First-principles data

We ran r²SCAN on non-crystalline Hf0.42Si0.31Zr0.27O2 (remark: a learned potential made the glass) and found that its static dielectric constant is 14.027. When non-crystalline LaYOxNy (La:Y = 57:43, O:N = 70:30) is calculated with r²SCAN (remark: a learned potential made the glass), the static dielectric constant is 25.824.